Simulation summary

- Na6OTe2 (Fm-3m): DFT (r2SCAN) unit cell volume (36 atoms) 892.1 Å³
- RaCl2·2H2O (P2_1/c): DFT (r2SCAN) unit-cell volume 553.0 Å³, number of atoms in the cell 36
- orthorhombic LiGaS2: AM05 cell volume 322.1 Å³, number of atoms in the cell 16
- Cr2F5 (C2/c): DFT-PBE unit cell volume (Z = 4) 373.7 Å³
- Mg15ZnC8 (F-43m): r2SCANh unit cell volume 1254 Å³, number of atoms in the cell 96
- Sc2GaSe2F5 (I-4m2): DFT (r2SCAN) unit cell volume (Z = 2) 390.4 Å³, volume per atom 19.52 Å³
- Mg2CdZnO4 (P4mm): DFT-PBEsol cell volume 84.70 Å³, number of atoms in the cell 8, volume per atom 10.59 Å³
- CaSe3 (P-421m): DFT (r2SCAN) conventional cell volume 193.4 Å³, number of formula units Z 2